Computed values

Formula, Space group, Method, Result
AcZn2PN4, I-42m, PET-OMat-S (machine-learned potential), cell volume 203.9 Å³; number of formula units Z 2
magnesium telluride, P3m1, PBEsol, unit cell volume 400.6 Å³; number of formula units Z 6
LaBe2H7, P1, r2SCAN, conventional cell volume 101.8 Å³; number of formula units Z 1
IrO3F, P-1, r²SCAN+rVV10, unit cell volume (20 atoms) 238.4 Å³
SrAl2As2, R-3m, r2SCAN, unit cell volume (hexagonal axes) 372.0 Å³; number of formula units Z 3
CsSmO2, P6_3/mmc, r2SCAN, unit cell volume 156.6 Å³; number of atoms in the cell 8; volume per atom 19.58 Å³
Ag2CuAl, Pmm2, PBE, unit cell volume (8 atoms) 125.4 Å³
Ti2NbMo3, R-3m, PBEsol, unit cell volume (hexagonal axes) 303.4 Å³; number of atoms in the cell 18; volume per atom 16.86 Å³
2H delafossite copper(I) gallium oxide, -, r2SCAN, cell volume 87.09 Å³; number of formula units Z 2; volume per atom 10.89 Å³
NaBaCdSb, F-43m, PET-OMat-S+D3(BJ) (machine-learned potential), unit cell volume (Z = 4) 508.3 Å³
LaZnIn4, P2_1/m, r2SCAN, unit cell volume (Z = 2) 299.0 Å³
hcp gold, P6_3/mmc, EAM (force field), volume of the unit cell 33.66 Å³; number of atoms in the cell 2
Tl2SrSnTe4, I-42m, PBEsol, conventional cell volume (Z = 2) 520.1 Å³
ZrW2Cr2MoN6, P312, PBEsol, unit cell volume 116.2 Å³; number of formula units Z 1
dialuminum trisulfide, R-3, PET-OMAD-S+D3(BJ) (machine-learned potential), cell volume (hexagonal axes) 506.0 Å³; number of atoms in the cell 30; volume per atom 16.87 Å³
LiZnAlS3, Cc, r2SCAN, unit cell volume (Z = 4) 475.0 Å³